[r2SCAN+U] Li2MnF5 (C2/c, no. 15): rms displacement at 298 K (Li, a) = 0.123 Å, rms displacement at 298 K (Li, b) = 0.121 Å, rms displacement at 298 K (Li, c) = 0.167 Å, rms displacement at 298 K (Mn, a) = 0.095 Å, rms displacement at 298 K (Mn, b) = 0.081 Å, rms displacement at 298 K (Mn, c) = 0.083 Å